formula; symmetry; functional; result
NbCo₂Al₃ intermetallic; P4/mmm; HSE; "unit cell volume 77.12 Å³; number of formula units Z 1"
AgAsO2F2; Cmmm; r²SCAN; "unit cell volume 152.2 Å³; number of atoms in the cell 12; volume per atom 12.68 Å³"
zinc beryllium telluride ZnBe₃Te₄; I4̄2m; r2SCAN+rVV10; "cell volume 379.7 Å³; number of formula units Z 2; volume per atom 23.73 Å³"
cesium vanadium tungsten oxide CsVWO₆; Imma; PBE+U; unit-cell volume (Z = 4) 539.3 Å³
lithium gold bromide LiAu₂Br₅; P1; r2SCAN+rVV10; unit cell volume (8 atoms) 237.0 Å³
Eu; Im3̄m; vdW-DF-cx; "unit cell volume 75.78 Å³; number of atoms in the cell 2"
In5Ga2NAs6; R3m; GFN1-xTB (tight binding); "conventional cell volume (hexagonal axes) 1016 Å³; number of atoms in the cell 42"
Ti₂GeO₆; C2/c; GGA-PBEsol; unit cell volume (Z = 4) 718.5 Å³
zirconium niobium nitride ZrNb₂N; P4/nmm; HSE; "volume of the conventional unit cell (Z = 2) 121.9 Å³; volume per atom 15.23 Å³"
Na₂ZnSiO₄; C222₁; r²SCAN; "unit cell volume 403.9 Å³; number of formula units Z 4"
BaMo₆Se₈ Chevrel phase; -; r²SCAN; "cell volume V (hexagonal axes) 1014 Å³; number of formula units Z 3; volume per atom 22.53 Å³"
fluorite-type PrH₂; -; GGA-PBE; "cell volume 171.6 Å³; number of formula units Z 4"
W2C; I4/mcm; r²SCAN; "unit cell volume 142.8 Å³; number of formula units Z 4"
PbFCl-type EuBrF; P4/nmm; r2SCAN+rVV10; unit-cell volume (6 atoms) 125.9 Å³
Ti10Sb6P; P-31m; r²SCAN; cell volume V (17 atoms) 307.5 Å³
CoRhNi₄Zn₂C₂; I4/mmm; rMS-RPBEl; "unit cell volume (20 atoms) 217.3 Å³; volume per atom 10.86 Å³"
AlB4P5; Cm; GGA-PBE; "unit-cell volume 266.2 Å³; number of formula units Z 2; volume per atom 13.31 Å³"
ordered Sn₀.₂₅Si₀.₇₅; Fmm2; GFN1-xTB (tight binding); "volume of the unit cell 407.1 Å³; number of atoms in the cell 16; volume per atom 25.45 Å³"
lithium silver rhodium chloride LiAgRhCl₆; P3̄1c; r²SCAN; "unit cell volume 379.8 Å³; number of atoms in the cell 18; volume per atom 21.10 Å³"
samarium copper tungsten oxide SmCuW₂O₈; P1̄; r²SCAN; "volume of the unit cell 311.0 Å³; number of formula units Z 2"
Mg₃CuAu₂In₃ intermetallic; P6̄2m; r²SCAN; unit-cell volume (Z = 1) 172.8 Å³
TiW3; P4/mmm; SOGGA; "conventional cell volume 61.89 Å³; number of atoms in the cell 4"
magnesium vanadium oxide Mg₃VO₄; Pm3̄m; r²SCAN; volume of the unit cell (8 atoms) 76.00 Å³
ordered In₀.₅Ga₀.₂₅Al₀.₂₅Sb; Cm; GGA-PBEsol; "cell volume (16 atoms) 508.1 Å³; volume per atom 31.76 Å³"
In2Al4AsP3Sb2; C2; PET-OMat-S+D3(BJ) (machine-learned potential); unit cell volume (Z = 2) 599.4 Å³
Cs₂MgGe₃Se₈; P2₁2₁2₁; AM05; "unit cell volume 1919 Å³; number of formula units Z 4; volume per atom 34.26 Å³"
Rb3SrCo4O8; P-4; r2SCAN+U; "cell volume (Z = 1) 247.0 Å³; volume per atom 15.44 Å³"
cubic CdO₂; -; r²SCAN; "conventional cell volume 150.0 Å³; number of atoms in the cell 12; volume per atom 12.50 Å³"
TaNbCN; Pmn2₁; GGA-PBEsol; "unit cell volume (8 atoms) 85.39 Å³; volume per atom 10.67 Å³"
VBe₈Sn₃Si₄P₁₆; I4̄; HSEsol; volume of the conventional unit cell (64 atoms) 1125 Å³
Ta3Te2; I4/mmm; r2SCAN+D3(BJ); "cell volume 222.3 Å³; number of formula units Z 2"
Y2NiPdSi; Cm; GGA-PBEsol; "unit-cell volume 184.4 Å³; number of atoms in the cell 10"